Simulation summary

With DFT-r2SCAN, we obtain for Ru2Ba2O7 (space group Fd-3m) a total spin moment of 0.30 μB/formula unit.
With DFT-PBEsol, we obtain for LiYMgWN4 (space group Pc) a total spin moment of 0.00 μB/formula unit.
Calculations on InCu5Y12 (space group Immm) with DFT-PBEsol yield a total spin moment of 0.00 μB/formula unit.
With DFT-PBEsol, we obtain for MnBr2 (space group P-3m1) (remark: in its own antiferromagnetic order) a total spin moment of 0.00 μB/formula unit.
Calculations on RbIrSbO6 (space group P312) with DFT-PBEsol (remark: another spin order may be lower) yield a total spin moment of 1.51 μB/formula unit.
With DFT-r2SCAN, we obtain for CrTiK6O7 (space group Pc) (remark: another spin order may be lower) a total spin moment of 2.00 μB/formula unit.
Calculations on Mg4As2O (space group R-3) with r2SCAN+rVV10 yield a total spin moment of 0.00 μB/formula unit.
With r2SCAN+U+rVV10, we obtain for NiBa3O4 (space group Immm) a total spin moment of 0.00 μB/formula unit.